orthorhombic Al5GaCo6 (space group Cmmm, No. 65)
functional: LDA
theoretical E_gap: 0.00 eV

MnCo3Ge2 (space group P-3m1)
functional: r2SCAN + spin-orbit coupling
MCA constant: -0.21 MJ/m³
E_MAE: -0.024 meV per magnetic atom
magnetic polarization J (spin only): 1.02 T